compound & theory & result \\
\hline
film of HoHg(100) on BaSe3(001) & r2SCAN+rVV10 & shortest distance across 2.84 Å; interface dipole -1.51 eV \\
film of In(110) on MgTiO3(01-12), lattice match 3 & r2SCAN+rVV10 & shortest distance across 2.23 Å; interface dipole 0.553 eV \\
film of WN(10-10) on InSe(0001) [P63/mmc] & r2SCAN+rVV10 & shortest distance across 3.22 Å; interface dipole -0.00561 eV \\
Fm-3m ZrN(100) on R-3m B(01-12) & r2SCAN+rVV10 & shortest distance across 2.39 Å; interface dipole -3.17 eV \\
Fm-3m Cu(111) on Fm-3m Rb2O(111) & r2SCAN+rVV10 & shortest distance across 3.24 Å; interface dipole 3.09 eV \\
Ima2 Sr2In2O5(100) on Pm-3m PbTiO3(110) & r2SCAN+rVV10 & shortest distance across 1.92 Å \\
film of Hf(10-10) on BaAl2Te4(100) & r2SCAN+rVV10 & shortest distance across 2.77 Å; interface dipole 0.05 eV \\
Pm-3m Fe4N(110) on R-3c LaAlO3(10-14), fit 2 & r2SCAN+rVV10 & shortest distance across 1.93 Å; interface dipole 0.371 eV \\
P42/mnm TaO2(100) on Pnma CaTiO3(001) & r2SCAN+rVV10 & shortest distance across 1.82 Å; interface dipole 1.47 eV \\
film of Ni5Ge3(100) on Ba2SnO4(001) & r2SCAN+rVV10 & shortest distance across 1.85 Å; interface dipole 2.96 eV \\
film of Au(100) on AgScO2(01-12), lattice match 3 & r2SCAN+rVV10 & shortest distance across 2.36 Å; interface dipole 0.720 eV \\
Pm-3m ScAl3(100) on Fm-3m PbS(100) & r2SCAN+rVV10 & shortest distance across 2.51 Å \\
film of Al(110) on MoO3(100) & r2SCAN+rVV10 & shortest distance across 1.72 Å; interface dipole -2.49 eV \\
film of IrO2(101) on Ba2ZnO3(001) & r2SCAN+rVV10 & shortest distance across 2.02 Å; interface dipole 1.96 eV \\
film of Ir(110) on Ga2AsP(100) [zincblende (110)] & r2SCAN+rVV10 & shortest distance across 2.19 Å; interface dipole 0.35 eV \\
film of Ag(110) on MgAl2O4(110) & r2SCAN+rVV10 & shortest distance across 2.28 Å; interface dipole 0.367 eV \\
film of Y2MoO6(100) on MgIn2S4(100) & r2SCAN+rVV10 & shortest distance across 1.96 Å \\
film of TiC(100) on Mg2SiO4(100) & r2SCAN+rVV10 & shortest distance across 2.16 Å; interface dipole 1.18 eV \\
film of TaN(11-20) [P-62m] on Mo3B2(201) & r2SCAN+rVV10 & shortest distance across 1.48 Å \\
film of V2MoO8(010) on P(010) & r2SCAN+rVV10 & shortest distance across 1.50 Å \\
Pm-3n Nb3Sn(111) on R-3m RbLuO2(10-14), fit 2 & r2SCAN+rVV10 & shortest distance across 2.03 Å; interface dipole 3.16 eV \\
film of CdSnAs2(100) on Ga2Te5(121) & r2SCAN+rVV10 & shortest distance across 2.44 Å \\
film of Hf3AlN(010) on cubic C(111), lattice match 2 & r2SCAN+rVV10 & shortest distance across 2.19 Å \\
film of Rh2P(111) on Bi2O2Se(101) & r2SCAN+rVV10 & shortest distance across 2.40 Å \\
Imma Zn2SnO4(001) [spinel (100)] on Fm-3m SnF3(100) & r2SCAN+rVV10 & shortest distance across 1.97 Å \\
film of TiAl3(001) on MgO(100) & r2SCAN+rVV10 & shortest distance across 1.99 Å; interface dipole 2.01 eV \\
Pm-3m ErMg(100) on P-43n Ag3PO4(100) & r2SCAN+rVV10 & shortest distance across 2.18 Å; interface dipole -2.15 eV \\
Pbcn W2C(111) on I4/mmm Ca2ZnN2(001) & r2SCAN+rVV10 & shortest distance across 1.82 Å; interface dipole 2.83 eV \\
film of VTc(100) on TiO2(100) [P42/mnm] & r2SCAN+rVV10 & shortest distance across 1.81 Å; interface dipole -1.46 eV \\
film of Co2AlSi2(11-20) on hexagonal CdS(11-20) & r2SCAN+rVV10 & shortest distance across 2.27 Å; interface dipole 0.612 eV \\
P42/mnm Ti2N(210) on P63/m Si3N4(10-10) & r2SCAN+rVV10 & shortest distance across 1.98 Å; interface dipole -1.44 eV \\
film of Ta3AlC2(0001) on WS2(0001) & r2SCAN+rVV10 & shortest distance across 2.51 Å; interface dipole 0.40 eV \\